{"formula": "Mg2Rh2As", "sg": "P4/mbm", "xc": "DFT-r2SCAN", "volume [Å³ per atom]": 16.6}
{"formula": "Na4AsO5H", "sg": "Pnma", "xc": "DFT-r2SCAN", "volume [Å³ per atom]": 12.3}
{"formula": "PbNa5O5", "sg": "C2/m", "xc": "DFT-r2SCAN", "volume [Å³ per atom]": 13.9}
{"formula": "AlGa5InAs7", "sg": "R3m", "xc": "DFT-HSE06", "volume [Å³ per atom]": 23.7}
{"formula": "Nb4CSb2P", "sg": "P-3m1", "xc": "DFT-HSE06", "volume [Å³ per atom]": 17.1}
{"formula": "TiSHCl", "sg": "R3m", "xc": "rVV10", "volume [Å³ per atom]": 15.0}
{"formula": "body-centered cubic Ar", "xc": "r2SCAN+D3(BJ)", "remark": "doubtful: two programs disagree under rVV10", "volume [Å³ per atom]": 38.1}
{"formula": "Hf3ScC2S2", "sg": "P3m1", "xc": "r2SCAN+SOC", "volume [Å³ per atom]": 14.9}